{"compound": "EuAl", "space_group": "Pmmn", "method": "r²SCAN", "total spin moment per formula unit [μB]": 7.3}
{"compound": "tetragonal Na₅LiSb₂", "space_group": "P4̄m2", "method": "r²SCAN", "total spin moment per formula unit [μB]": 0.00}
{"compound": "monoclinic GaAl₄P₅", "space_group": "P2₁", "method": "r²SCAN", "total spin moment per formula unit [μB]": 0.00}
{"compound": "trigonal Sr₃FeNb₂O₉", "space_group": "P3̄m1", "method": "MS0", "total spin moment per formula unit [μB]": 0.00}